tetragonal AuInBi (P4/nmm, No. 129) by DFT (PBEsol) → volume of the unit cell 154.9 Å³, number of atoms in the cell 6